DFT results

At the HSE level, CaAu2GaGe (space group I4mm) shows a unit cell volume (10 atoms) of 205.9 Å³.
At the HSE level, double perovskite Sr2AlTaO6 (space group Fm-3m) shows a unit cell volume of 471.7 Å³ and a number of formula units Z of 4.
At the r²SCAN level, YSc4InN6 (space group Cm) shows a unit cell volume of 293.6 Å³ and a number of formula units Z of 2.
At the MACE-MPA-0 (machine-learned potential) level, SrPbSTe (space group R3m) shows a unit cell volume (hexagonal axes) of 385.8 Å³, a number of formula units Z of 3 and a volume per atom of 32.15 Å³.
According to GGA-PBEsol, HfTi4C2N3 (space group I4mm) has a unit cell volume (20 atoms) of 201.0 Å³.
At the SevenNet-0+D3(BJ) (machine-learned potential) level, LaAgSTe (space group P2_1/c) shows a unit cell volume (16 atoms) of 388.0 Å³.
According to r²SCAN, B2 VTc has a unit cell volume of 27.16 Å³ and a number of atoms in the cell of 2.
At the MACE-MPA-0 (machine-learned potential) level, BaCaSn2O6 (space group Pm) shows a unit cell volume of 142.0 Å³ and a number of formula units Z of 1.